Calculations on zirconium orthogermanate (space group I41/a, #88) with HSE06 yield an electron Fermi-surface complexity factor calculated with the HSE06 hybrid functional of 5.7, a minimum eigenvalue of the electron effective mass tensor at the HSE06 level of 0.82 m_0, a largest principal electron effective mass (HSE06) of 3.45 m_0, a minimum vertical separation between the two lowest conduction bands near the CBM (HSE06) of 0.42 eV, an assured electron Fermi-surface complexity factor Nv*K* at the HSE06 level of 5.7 and an assured electron DOS mass mde calculated with the HSE06 hybrid functional of 3.51 m_0.